rSCAN predicts that BeHg3S4 in P-43m has an onset energy of strong light absorption (abs. coeff. 10/μm) of 2.350 eV, an optical reflectance for 589 nm light of 26.35 %, a refractive index at a wavelength of 589 nm of 3.061, an absorption index k at 589 nm of 0.362, a refractive index at a wavelength of 193 nm of 2.295 and an absorption index k at 193 nm of 1.476. DFT-HSE06 predicts that Zn8S2TeSe5 in Pm has an onset energy of strong light absorption (abs. coeff. 10/μm) of 3.709 eV, an optical reflectance for 589 nm light of 21.15 %, a refractive index at a wavelength of 589 nm of 2.703, an absorption index k at 589 nm of 0.009, a refractive index at a wavelength of 193 nm of 3.434 and an absorption index k at 193 nm of 2.175. DFT-r2SCAN predicts that NaSO4 in P-1 has an onset energy of strong light absorption (abs. coeff. 10/μm) of 5.710 eV, an optical reflectance for 589 nm light of 5.540 %, a refractive index at a wavelength of 589 nm of 1.616, an absorption index k at 589 nm of 0.000, a refractive index at a wavelength of 193 nm of 1.482 and an absorption index k at 193 nm of 0.057. DFT-HSE06 gives BiTaO4 in C2 an onset energy of strong light absorption (abs. coeff. 10/μm) of 4.686 eV, an optical reflectance for 589 nm light of 13.64 %, a refractive index at a wavelength of 589 nm of 2.171, an absorption index k at 589 nm of 0.000, a refractive index at a wavelength of 193 nm of 2.337 and an absorption index k at 193 nm of 1.189. DFT (LDA) gives K6OSeS in P3m1 (1 + 1 superlattice) an onset energy of strong light absorption (abs. coeff. 10/μm) of 2.846 eV, an optical reflectance for 589 nm light of 15.14 %, a refractive index at a wavelength of 589 nm of 2.263, an absorption index k at 589 nm of 0.141, a refractive index at a wavelength of 193 nm of 1.078 and an absorption index k at 193 nm of 1.283. DFT-PBEsol gives Rb3ReO4 in Imm2 (+1.2% uniaxial strain parallel to [001]) an onset energy of strong light absorption (abs. coeff. 10/μm) of 2.789 eV, an optical reflectance for 589 nm light of 12.21 %, a refractive index at a wavelength of 589 nm of 2.037, an absorption index k at 589 nm of 0.242, a refractive index at a wavelength of 193 nm of 1.468 and an absorption index k at 193 nm of 0.625. DFT-PBEsol gives Al2S2Te in I4_1md an onset energy of strong light absorption (abs. coeff. 10/μm) of 2.847 eV, an optical reflectance for 589 nm light of 23.73 %, a refractive index at a wavelength of 589 nm of 2.900, an absorption index k at 589 nm of 0.000, a refractive index at a wavelength of 193 nm of 1.962 and an absorption index k at 193 nm of 2.065. evGW0@r²SCAN predicts that Hg2GeSe4 in I-42m has an onset energy of strong light absorption (abs. coeff. 10/μm) of 2.524 eV, an optical reflectance for 589 nm light of 26.93 %, a refractive index at a wavelength of 589 nm of 3.133, an absorption index k at 589 nm of 0.261, a refractive index at a wavelength of 193 nm of 2.025 and an absorption index k at 193 nm of 1.664. DFT-PBEsol predicts that NaLiRaSnSe4 in I-4 has an onset energy of strong light absorption (abs. coeff. 10/μm) of 2.463 eV, an optical reflectance for 589 nm light of 26.43 %, a refractive index at a wavelength of 589 nm of 3.111, an absorption index k at 589 nm of 0.124, a refractive index at a wavelength of 193 nm of 1.698 and an absorption index k at 193 nm of 2.007. DFT-PBEsol gives SrCuSF in P4/nmm (-1.2% uniaxial strain along [001]) an onset energy of strong light absorption (abs. coeff. 10/μm) of 2.821 eV, an optical reflectance for 589 nm light of 22.23 %, a refractive index at a wavelength of 589 nm of 2.779, an absorption index k at 589 nm of 0.111, a refractive index at a wavelength of 193 nm of 2.429 and an absorption index k at 193 nm of 0.848. DFT-HSE06 gives cubic PbZrO3 an onset energy of strong light absorption (abs. coeff. 10/μm) of 4.114 eV, an optical reflectance for 589 nm light of 18.09 %, a refractive index at a wavelength of 589 nm of 2.480, an absorption index k at 589 nm of 0.000, a refractive index at a wavelength of 193 nm of 2.740 and an absorption index k at 193 nm of 1.627. Experimentally, PbZrO3 (Pbam) has a refractive index of 2.16 (at 589 nm, least principal value). DFT-HSE06 gives TiTeSe4O12 in P-1 an onset energy of strong light absorption (abs. coeff. 10/μm) of 4.198 eV, an optical reflectance for 589 nm light of 13.49 %, a refractive index at a wavelength of 589 nm of 2.161, an absorption index k at 589 nm of 0.000, a refractive index at a wavelength of 193 nm of 2.106 and an absorption index k at 193 nm of 0.866.